DFT results

tugtupite (Na4BeAlSi4O12Cl) by r²SCAN (remark: without LO-TO splitting) => highest zone-center phonon frequency 1137 cm-1